Computed values

We ran rVV10 on TcOF4 (space group C2/c, monoclinic) and found that its calculated E_gap is 0.00 eV. We ran DFT (r2SCAN) on Bi5Al2O12 (space group C2/m, monoclinic) and found that its C44 is 59.6 GPa, its C55 is 34.3 GPa, its C66 is 64.3 GPa, its C15 is 8.1 GPa, its C25 is -1.9 GPa and its C35 is -27.1 GPa. We ran PET-OMAD-S+D3(BJ) (machine-learned potential) on CaAsS3 (space group R-3) and found that its atomic volume is 22.5 Å³/atom. We ran r2SCAN+rVV10 on Ga4As3P (space group P-43m) and found that its atomic volume is 21.9 Å³/atom.